## hexagonal tungsten bronze FeF3
r2SCAN+U results
centroid of the Fe-projected phonon DOS: 281 cm^-1
centroid of the F-projected phonon DOS: 296 cm^-1

## GaPoBr (space group P21/c, no. 14), Po_i center
DD-RSH-CAM results
remark: further charges may be stable
transition level (2+/0) above Ev: 1.08 eV
transition level (2+/0) below Ec: 1.56 eV

## C18H10S2 (space group P21/c, no. 14)
r2SCAN+rVV10 results
formation enthalpy: 0.04 eV per atom

## Y4NSeS2 (space group P2/m, no. 10)
r²SCAN results
volume-normalized absorption cross section of a small nanosphere in water (400–700 nm): 34 μm²/μm³
volume-normalized absorption cross section of a small nanosphere in water (700–1350 nm): 7.8 μm²/μm³

## Sr2MgGe2O7 (space group P-421m)
r²SCAN results
electron–LO-phonon coupling constant αe: 2.61
polaron binding energy E_pol (electron): 133 meV
polaronic electron mass: 0.72 m0
mean LO phonon frequency ωLO: 49 meV

## TiSbTe (space group P4/nmm, no. 129)
r²SCAN results
K0: 73 GPa

## CaMg4Ag2 (space group P42/mnm, no. 136)
r²SCAN results
Ca 3d contribution to N(EF) in states per eV per Ca atom: 0.51
Ag 4d contribution to N(EF) in states per eV per Ag atom: 0.022

## rhombohedral Sb(0001)/rhombohedral Sb2TeSe2(0001)
r2SCAN+rVV10 with HSE06 band edges results
remark: this method failed a lab check: a barrier's change between two metals on one substrate
barrier height ΦBp: 0.661 eV